CdFeF5 [C2/c] by HSE06 → calculated energy gap 4.6 eV
GaCu₄Eu [Cmmm, orthorhombic] by r2SCAN → calculated energy gap 0.0 eV